Simulation summary

Crystal	Symmetry	Case	Functional	Cutoff frequency for 50% of the phonon heat transport in 100 nm grains [cm⁻¹]	Cutoff frequency for 90% of the phonon heat transport in 100 nm grains [cm⁻¹]
cubic nickel orthotitanate	Fd-3m	at 600 K	r2SCAN+U	107	245